compound	symmetry	case	theory	remark	result
ReI3	P21/m, no. 11	substitutional Te impurity at the I site (Te_I), site 4f at 0.15 0.59 0.98, in equilibrium with the phases into which the crystal would decompose	r2SCAN+rVV10 with HSE06 band edges	-	defect formation energy with E_F halfway between the VBM and CBM 1.22 eV
AuSn	Pnma	-	PBEsol + SOC	-	superconducting pairing gap 0.36 meV; spread in the pairing gap Δ 28 %; London length λ_L 37 nm; coherence length in the superconducting state 310 nm; phonon-enhanced Sommerfeld coefficient 3.8 mJ/(K² mol of formula units); N(E_F) for both spins 0.46 per eV per atom
Rb3Hg2F7	I4/mmm	-	DFT-HSE06	-	calculated minimum direct band gap 4.68 eV; calculated SOC-corrected band gap 2.90 eV; calculated minimum direct band gap with spin-orbit coupling 4.55 eV
Ti3WRu3Co	P4mm, no. 99	-	DFT (LDA)	doubtful	mean atomic volume 13.5 Å^3/atom
Ho2Ru3Ge5	Ibam, no. 72	-	r2SCAN+DMFT at 600 K with a fixed double counting, paramagnetic	4f levels left out; 4f moments left out	E_g (DMFT, paramagnetic) 0.0 eV; DMFT mass enhancement 1/Z 1.06; DMFT electronic specific heat coefficient per formula unit 2.3 mJ/(mol K²); DMFT instantaneous local magnetic moment 1.44 μB; long-time local moment from DMFT 0.05 μB
Ra3OsO7	P4/mbm	-	r2SCAN shifted to the HSE06 gap	-	calculated absorption onset relative to the band gap 0.14 eV; direct absorption onset at α = 10 μm⁻¹ 1.36 eV; α_direct at λ = 589 nm 10 per μm; maximum theoretical PV efficiency for a 0.5-micrometer-thick absorber (direct absorption only) 25.8 %
Ca2ZnSbAs	P21/m, no. 11	-	r2SCAN+rVV10	-	square root of the per-axis mean-square displacement (MSD) of Ca at 0 K 0.057 Å; square root of the per-axis mean-square displacement (MSD) of Zn at 0 K 0.051 Å; square root of the per-axis mean-square displacement (MSD) of Sb at 0 K 0.042 Å; square root of the per-axis mean-square displacement (MSD) of As at 0 K 0.045 Å
MgSc3GeN5	Pm, no. 6	-	DFT-r2SCAN	-	mean atomic volume 11.6 Å^3/atom
TiMoVCrC2	P4mm, no. 99	-	DFT-r2SCAN	-	near-Fermi-level density of states (DOS, window half-width ≈ 0.2 eV) 0.416 states/eV per atom
film of Ta3Ba on amorphous HfO2	-	-	DFT-r2SCAN	a learned potential made the glass; this method failed a lab check: effective work function on HfO₂	EWF 3.21 eV
Cu2FeRh3O7	P63/mmc, no. 194	-	r2SCAN+U	the magnetic order is undecided	magnetic moment per atom 0.00 μ_B/atom
La5Ni2Au2	Cmce, no. 64	-	DFT-r2SCAN	-	density of states at the Fermi level 1.00 per eV per atom